cubic boron monoarsenide | r²SCAN | hole Fröhlich coupling constant 0.0044 | dimensionless Fröhlich coupling strength for conduction electrons 0.0044
MgZn2Te3 [Cc] | r²SCAN | hole Fröhlich coupling constant 0.68 | dimensionless Fröhlich coupling strength for conduction electrons 0.34